formula & space group & theory & result \\
\hline
LiAlS₂ (lithium aluminum disulfide) & No. 160 & MACE-MPA-0 (machine-learned potential) & unit-cell volume (hexagonal axes, 12 atoms) 240.9 Å³; volume per atom 20.08 Å³ \\
Y7TiNb8O32 & C2 & r2SCANh & cell volume V 1151 Å³; number of atoms in the cell 96; volume per atom 11.99 Å³ \\
BaSr₅ZrO₈ & No. 71 & HSE06 & volume of the conventional unit cell (30 atoms) 539.1 Å³ \\
Ti₂Fe₃P₂ & No. 160 & PET-OMat-S (machine-learned potential) & unit cell volume (hexagonal axes, Z = 3) 255.0 Å³; volume per atom 12.14 Å³ \\
KF2H & R-3m & PBEsol & volume of the unit cell (hexagonal axes, 12 atoms) 203.5 Å³ \\
ZrS₂ (zirconium disulfide) & No. 186 & rev-vdW-DF2 & volume of the conventional unit cell 136.9 Å³; number of formula units Z 2; volume per atom 22.82 Å³ \\
CsBiO3 & P63/mmc & r2SCAN & unit cell volume (Z = 2) 219.1 Å³; volume per atom 21.91 Å³ \\
Ta₅Mn₃ & No. 123 & MACE-MPA-0 (machine-learned potential) & conventional cell volume (8 atoms) 122.6 Å³; volume per atom 15.33 Å³ \\
Rb₂SrCdSb₂ & No. 115 & r2SCAN & conventional cell volume 235.4 Å³; number of atoms in the cell 6; volume per atom 39.23 Å³ \\
LiLaSn3Te5 & R3m & r2SCAN & unit cell volume (hexagonal axes, Z = 3) 987.3 Å³; volume per atom 32.91 Å³ \\
MnOs & No. 221 & r2SCAN & unit cell volume (Z = 1) 26.94 Å³; volume per atom 13.47 Å³ \\
BaRuP & No. 129 & PET-MAD-S 1.6 (machine-learned potential) & unit cell volume 161.8 Å³; number of formula units Z 2 \\
Cd4S3Se & P3m1 & PBE & unit cell volume 216.5 Å³; number of formula units Z 1 \\
YScO₃ (yttrium scandate) & No. 221 & PET-OMat-S (machine-learned potential) & unit-cell volume 64.87 Å³; number of formula units Z 1 \\
Lu₂YS₄ & No. 65 & PBEsol & unit-cell volume (Z = 2) 303.2 Å³; volume per atom 21.66 Å³ \\
MnBe₄Zn & No. 216 & r2SCAN & volume of the conventional unit cell 232.6 Å³; number of formula units Z 4 \\
K₂PdS & No. 63 & HSE06 & cell volume V (Z = 4) 406.6 Å³ \\
Ga₄PN₃ & No. 215 & PBEsol+D3 & volume of the conventional unit cell (8 atoms) 108.9 Å³ \\
La2MgCo9 & R3m & r2SCAN & cell volume (hexagonal axes) 539.3 Å³; number of formula units Z 3 \\
TaSi₂C₃ & No. 44 & r2SCAN & conventional cell volume (12 atoms) 138.3 Å³ \\
ErAu₂ & No. 139 & PET-OMat (a learned potential that was trained on PBE), at its own relaxed structure and not DFT's & volume of the unit cell 124.3 Å³; number of formula units Z 2; volume per atom 20.72 Å³ \\
Ca₂Ir₄CdSi₃ & No. 115 & AM05 & conventional cell volume 173.5 Å³; number of atoms in the cell 10 \\
hexagonal diamond silicon & - & PW91 & unit-cell volume 83.36 Å³; number of atoms in the cell 4 \\
TiPtAl & No. 189 & r2SCAN & unit cell volume 144.3 Å³; number of atoms in the cell 9 \\